Computed values

When WMoSe4 (P-6m2) is calculated with r2SCAN+D3(BJ), the volume of the unit cell is 123.0 Å³ and the number of atoms in the cell is 6.

We ran GGA-PBEsol on cubic Zn₂Ge (Fd3̄m) and found that its volume of the unit cell is 386.8 Å³, its number of formula units Z is 8 and its volume per atom is 16.12 Å³.

We ran LDA on ThSb3N (P21/m) and found that its volume of the unit cell (Z = 4) is 496.8 Å³.

We ran PET-OMAD-S (machine-learned potential) on defect chalcopyrite ZnIn₂Te₄ and found that its volume of the unit cell is 457.2 Å³ and its number of atoms in the cell is 14.

We ran GGA-PBEsol on monoclinic RhAgRu₆ (P2/m) and found that its volume of the unit cell is 110.0 Å³ and its number of formula units Z is 1.

When trigonal Sc₂Ge₂Te₅ (P3̄m1) is calculated with rev-vdW-DF2, the volume of the unit cell is 256.7 Å³ and the number of formula units Z is 1.

When trigonal La₂AgIn₃ (P3m1) is calculated with r2SCAN+SOC, the volume of the unit cell (6 atoms) is 166.9 Å³.

We ran r²SCAN on Si (Pm-3n) and found that its volume of the unit cell (8 atoms) is 114.1 Å³ and its volume per atom is 14.26 Å³.